Ca3 Os1 Sc2 (P4/mmm) was studied in DFT-HSE06, where its unit cell volume (Z = 1) equals 172.2 Å³.